Computed values

GGA-PBEsol gives ThB2C (R-3m) a volume of the conventional unit cell (hexagonal axes, Z = 9) of 435.2 Å³ and a volume per atom of 12.09 Å³.

r²SCAN gives RbCuHfS3 (Cmcm) a unit cell volume of 538.3 Å³ and a number of atoms in the cell of 24.